Computed values

Calculations on NiTi2Te5 (space group Cmcm, No. 63) with PET-MAD, harmonic, at constant volume, on a structure that the potential relaxed and DFT didn't yield a harmonic vibrational heat capacity at T = 298 K using a machine-learning force field (MLFF) of 192.0 J/(mol K).

With PET-OMat, harmonic, at constant volume, on a structure that the potential relaxed and DFT didn't, we obtain for Zr2CrAg (space group P4/nmm, No. 129) a harmonic vibrational heat capacity at T = 298 K using a machine-learning force field (MLFF) of 94.8 J/(mol K).